Simulation summary

Within DFT-r2SCAN, Zr2TaMn in P4mm is found to have a conventional cell volume of 73.40 Å³ and a number of formula units Z of 1.

rock-salt ZrC in Fm-3m was studied in MACE-MPA-0 (machine-learned potential), where its conventional cell volume equals 105.8 Å³ and its number of formula units Z equals 4.

Within PBE+D3(BJ), HgZn3Se2Te2 in Pmm2 is found to have a conventional cell volume of 216.0 Å³ and a number of atoms in the cell of 8.

ideal β-cristobalite GeO2 in Fd-3m was studied in DFT-PBE, where its conventional cell volume (Z = 8) equals 516.6 Å³.

Within DFT-PBEsol, Hg2PdCu3 in P-3m1 is found to have a conventional cell volume (Z = 1) of 88.16 Å³ and a volume per atom of 14.69 Å³.

Within PET-OMat-S (machine-learned potential), NbMoRu6 in P4/mmm is found to have a conventional cell volume of 116.5 Å³, a number of atoms in the cell of 8 and a volume per atom of 14.56 Å³.

Within DFT-PBEsol, ZnGeSi2N4 in I-4 is found to have a conventional cell volume (Z = 2) of 179.6 Å³.

Y3Co7Pd2 in R-3m was studied in DFT-PBEsol, where its conventional cell volume (hexagonal axes) equals 529.6 Å³ and its number of formula units Z equals 3.

Within DFT-r2SCAN, TbAgGa2 in Pnma is found to have a conventional cell volume of 305.9 Å³ and a number of atoms in the cell of 16.

Ag6Zn3Al in P21/m was studied in DFT-r2SCAN, where its conventional cell volume (Z = 2) equals 320.4 Å³.

BaSnPCl in R3m was studied in DFT-PBEsol, where its conventional cell volume (hexagonal axes, Z = 3) equals 370.5 Å³.

Within DFT-HSE06, PbTe in P63/mmc is found to have a conventional cell volume (4 atoms) of 171.6 Å³.

Within r2SCAN+rVV10, HfTiN2Br2 in Pmm2 is found to have a conventional cell volume (6 atoms) of 117.8 Å³.

Within DFT (LDA), AlB2-type ZrB2 is found to have a conventional cell volume (Z = 1) of 29.68 Å³.

ScInN2 in R-3m was studied in DFT-PBEsol, where its conventional cell volume (hexagonal axes) equals 142.6 Å³ and its number of atoms in the cell equals 12.

Within DFT-r2SCAN, Ni16CdGe15 in Pm is found to have a conventional cell volume (32 atoms) of 430.4 Å³.

SnSi35C36 in P3m1 was studied in HSE06+D3, where its conventional cell volume (72 atoms) equals 733.7 Å³ and its volume per atom equals 10.19 Å³.

Within DFT-PBEsol, Y2Zn in I4/mcm is found to have a conventional cell volume of 309.2 Å³ and a number of atoms in the cell of 12.

Within DFT-r2SCAN, Na2LiCuTe2 in P-4m2 is found to have a conventional cell volume of 140.3 Å³ and a number of atoms in the cell of 6.

Sr3OSe2 in P-3m1 was studied in SevenNet-l3i5 (machine-learned potential), where its conventional cell volume (Z = 1) equals 157.4 Å³.

Within r2SCAN+D3(BJ), rocksaline MgMoN2 is found to have a conventional cell volume of 76.24 Å³ and a number of formula units Z of 2.

AgIn2 in Fm-3m was studied in DFT-r2SCAN, where its conventional cell volume (Z = 4) equals 289.9 Å³ and its volume per atom equals 24.16 Å³.

InAl2P2Sb in P3m1 was studied in DFT-PBEsol, where its conventional cell volume (Z = 1) equals 146.8 Å³.

galenobismutite (PbBi2S4) was studied in SCAN (remark: it relaxed far from the starting structure), where its conventional cell volume equals 728.6 Å³ and its number of formula units Z equals 4.